Na₄BaBr₆ (Cmcm, orthorhombic) was studied in r2SCAN+rVV10, where its energy above hull equals 20 meV/atom, its cohesive energy equals 3.41 eV/atom and its density equals 3.78 g/cm³.
Within r2SCAN meta-GGA, NaMg3(HPO4)2(PO4) (C2/c) is found to have an energy above hull of 0.0 meV/atom, a cohesive energy of 5.15 eV/atom and a density of 3.02 g/cm³.